Calculations on KPH (P1) with r2SCAN meta-GGA yield a volume of the unit cell of 152.1 Å³, a number of atoms in the cell of 6 and a volume per atom of 25.34 Å³.

Calculations on cubic Ba$_3$AsI$_3$ (I4$_1$32) with r²SCAN+rVV10 yield a volume of the unit cell (56 atoms) of 2551 Å³ and a volume per atom of 45.55 Å³.

Calculations on trigonal In$_4$Se$_3$S (P3m1) with SevenNet-l3i5+D3(BJ) (machine-learned potential) yield a volume of the unit cell of 231.8 Å³ and a number of formula units Z of 1.

Calculations on tetragonal SrIr$_2$Ge$_2$ (I4/mmm) with r²SCAN+rVV10 yield a volume of the unit cell (Z = 2) of 187.6 Å³.

Calculations on monoclinic Co$_3$TiO$_8$ (P2$_1$/c) with r²SCANh yield a volume of the unit cell (24 atoms) of 213.4 Å³.

With revPBE, we obtain for B27-titanium monoboride a volume of the unit cell (Z = 4) of 86.48 Å³.

Calculations on orthorhombic PtIrBr$_7$ (Cmmm) with r²SCAN+rVV10 yield a volume of the unit cell (Z = 2) of 662.6 Å³ and a volume per atom of 36.81 Å³.

Calculations on CdI2-type MgBr2 (P-3m1) with PET-OMat-S+D3(BJ) (machine-learned potential) yield a volume of the unit cell of 78.85 Å³, a number of formula units Z of 1 and a volume per atom of 26.28 Å³.

Calculations on Li3CuO3 (P42/mnm) with r²SCAN+U yield a volume of the unit cell of 267.4 Å³ and a number of atoms in the cell of 28.

Calculations on CaCdGe2As4 (I-4) with r2SCAN meta-GGA yield a volume of the unit cell (16 atoms) of 423.5 Å³.

With r²SCAN+D3, we obtain for cubic magnesium oxide (Fm-3m) a volume of the unit cell (8 atoms) of 73.20 Å³.

With r2SCAN meta-GGA, we obtain for marcasite-type ruthenium diphosphide a volume of the unit cell of 87.48 Å³, a number of formula units Z of 2 and a volume per atom of 14.58 Å³.